{"compound": "InScMgSi", "space_group": "Pmmm, #47", "method": "HSE12s", "unit-cell volume [Å³]": 78.31, "number of atoms in the cell": 4, "volume per atom [Å³]": 19.58}
{"compound": "Hg2S", "space_group": "Pn-3m, #224", "method": "PBEsol", "unit-cell volume (6 atoms) [Å³]": 209.7, "volume per atom [Å³]": 34.95}
{"compound": "URbO3Cl", "space_group": "P2_1/m, #11", "method": "PBEsol+SOC", "unit-cell volume [Å³]": 248.8, "number of atoms in the cell": 12}
{"compound": "Cs3RhO4", "space_group": "I4/mmm", "method": "r2SCAN", "unit-cell volume [Å³]": 362.6, "number of atoms in the cell": 16}
{"compound": "In3Ag5Sr2", "space_group": "Ibam, #72", "method": "r2SCAN", "unit-cell volume [Å³]": 990.4, "number of formula units Z": 4, "volume per atom [Å³]": 24.76}
{"compound": "LiNbO3-type lead nickelate", "method": "r²SCAN+U", "unit-cell volume (hexagonal axes, 30 atoms) [Å³]": 355.2}
{"compound": "lanthanum orthovanadate (LaVO4)", "space_group": "I4_1/a, #88", "method": "PBEsol", "unit-cell volume [Å³]": 316.4, "number of formula units Z": 4}
{"compound": "GaCuPt2", "space_group": "I4/mmm, #139", "method": "r2SCAN", "unit-cell volume [Å³]": 111.4, "number of formula units Z": 2}
{"compound": "Ir2Si", "space_group": "Pnma, #62", "method": "r2SCAN", "unit-cell volume (12 atoms) [Å³]": 161.4}
{"compound": "GdCs5S4", "space_group": "I-4, #82", "method": "PBE", "unit-cell volume [Å³]": 867.8, "number of formula units Z": 2}
{"compound": "RuFeCaO4", "space_group": "P2_1/m, #11", "method": "r²SCAN+U", "unit-cell volume (Z = 4) [Å³]": 303.0, "volume per atom [Å³]": 10.82}
{"compound": "PdK2Si5S12", "space_group": "P4/mbm, #127", "method": "r2SCAN", "unit-cell volume [Å³]": 2210, "number of atoms in the cell": 80}
{"compound": "GaPd8Ge2", "space_group": "Immm, #71", "method": "r2SCAN", "unit-cell volume (22 atoms) [Å³]": 330.9, "volume per atom [Å³]": 15.04}
{"compound": "GaAlAs2", "space_group": "Pmm2", "method": "GFN1-xTB (tight binding)", "unit-cell volume [Å³]": 273.8, "number of atoms in the cell": 12}
{"compound": "Sr3Ba3K2", "space_group": "R3m, #160", "method": "PBE", "unit-cell volume (hexagonal axes) [Å³]": 1502, "number of formula units Z": 3}
{"compound": "Ga2CdSiAs4", "space_group": "I-42m, #121", "method": "r2SCAN", "unit-cell volume (16 atoms) [Å³]": 374.5}
{"compound": "TiWCN", "space_group": "R3m, #160", "method": "AM05", "unit-cell volume (hexagonal axes) [Å³]": 118.1, "number of formula units Z": 3}
{"compound": "ordered Mg0.5Zn0.5", "space_group": "Amm2, #38", "method": "PBEsol", "unit-cell volume [Å³]": 216.6, "number of atoms in the cell": 12}
{"compound": "MnCs4SeCl4", "space_group": "P-4m2, #115", "method": "r²SCAN+rVV10", "unit-cell volume (Z = 2) [Å³]": 649.0}
{"compound": "TaRuSn2O6", "space_group": "Fm-3m, #225", "method": "SevenNet-l3i5 (machine-learned potential)", "unit-cell volume [Å³]": 521.1, "number of atoms in the cell": 40, "volume per atom [Å³]": 13.03}
{"compound": "ordered Hf0.25Ti0.75Si", "space_group": "Pm, #6", "method": "PBE", "unit-cell volume (8 atoms) [Å³]": 124.2, "volume per atom [Å³]": 15.53}
{"compound": "SrLa2WO7", "space_group": "Cmcm", "method": "HSE06", "unit-cell volume [Å³]": 664.4, "number of formula units Z": 4}
{"compound": "Ga6ScY5La3", "space_group": "F222, #22", "method": "r2SCAN", "unit-cell volume [Å³]": 1618, "number of atoms in the cell": 60}
{"compound": "GaAl5N5As", "space_group": "Cm", "method": "HSE06", "unit-cell volume (24 atoms) [Å³]": 289.5, "volume per atom [Å³]": 12.06}